Calculated properties

According to DFT-r2SCAN, BaZnAs₂O₇ [P2₁/c, #14] has a compression modulus of 59 GPa.

According to DFT-r2SCAN, Pb₃Zn₃V₂TeO₁₄ [P321, #150] has a compression modulus of 64 GPa.

At the DFT-r2SCAN level, Ta4BTe5 [C2/m] shows a compression modulus of 55 GPa.

At the DFT-r2SCAN level, Ni₃In₇ [Im-3m, #229] shows a compression modulus of 88 GPa.

At the PET-OMat-S (machine-learned potential) level, Al₃InPSb₃ [Pm, #6] shows a compression modulus of 50 GPa.

According to DFT-r2SCAN, BaNiSn2 [Cmcm] has a compression modulus of 58 GPa.

At the DFT-r2SCAN level, HfZrZnAl [I-4m2, #119] shows a compression modulus of 112 GPa.

At the r²SCAN+U level, Mo₂O₃ [R-3c, #167] shows a compression modulus of 196 GPa.

According to SevenNet-0 (machine-learned potential), Cu₅Ga [Cmmm, #65] has a compression modulus of 122 GPa.

According to PET-OMat-S (machine-learned potential), Ca₂VO₄ [I4/mmm, #139] has a compression modulus of 131 GPa.

At the DFT-r2SCAN level, HfRh3Ge2 [P63/mmc] shows a compression modulus of 208 GPa.

At the DFT-r2SCAN level, CaCoTi(PO₄)₃ [R3c, #161] shows a compression modulus of 134 GPa.

According to DFT-r2SCAN, Zr₃CoAl₃Sn₂ [P-62m, #189] has a compression modulus of 111 GPa.

According to r²SCAN+rVV10, BaAgSb [P-62m, #189] has a compression modulus of 44 GPa.

According to DFT-r2SCAN, LiGeTaWO8 [P-421m] has a compression modulus of 133 GPa.

At the r²SCAN+U level, ScMoO₂ [C2/c, #15] shows a compression modulus of 141 GPa.

According to HSE06+D3(BJ), Pt₂Te₃S [P-3m1, #164] has a compression modulus of 76 GPa.

At the DFT-r2SCAN level, Ca₂Zn₃Al [Cm, #8] shows a compression modulus of 51 GPa.

According to DFT-r2SCAN, Ca₄Pd₅P₅ [Cmcm, #63] has a compression modulus of 100 GPa.

According to DFT-r2SCAN, Hf₃Rh₂C₂ [I4/mmm, #139] has a compression modulus of 220 GPa.

According to DFT-PBEsol, BaAl2Si2O8 [C2/c] has a compression modulus of 85 GPa.

In experiments on MnCO3 (R-3c), the bulk modulus is 107 GPa. According to B3LYP, rhodochrosite (MnCO3) [R-3c] has a compression modulus of 103 GPa.

According to PET-MAD-S 1.6 (machine-learned potential), MgSn₂PbTe₄ [P2/m, #10] (on the lattice of MgSn2CdTe4) has a compression modulus of 51 GPa.

According to DFT-r2SCAN, BaPd₃Zn₂ [P6/mmm, #191] has a compression modulus of 97 GPa.

At the DFT-r2SCAN level, Hg₈Cd₁₅ReSe₁₆S₈ [P1, #1] shows a compression modulus of 51 GPa.

According to r²SCAN+rVV10, Ca(ClO₂)₂ [Ccce, #68] has a compression modulus of 38 GPa.

According to DFT (LDA), In2Ga2SSe3 [Cm] has a compression modulus of 31 GPa.

According to DFT-r2SCAN, TiMoC₂ [R-3m, #166] has a compression modulus of 310 GPa.

According to Stillinger-Weber (force field), Cd₄SSe₂Te [R3m, #160] has a compression modulus of 51 GPa.

According to DFT-r2SCAN, SrHg₂F₈ [I422, #97] has a compression modulus of 32 GPa.

According to DFT-r2SCAN, Ga₃₃O₄₇ [Pm, #6] has a compression modulus of 156 GPa.

According to DFT-r2SCAN, Ag₂Au₃Ga [C2/c, #15] has a compression modulus of 120 GPa.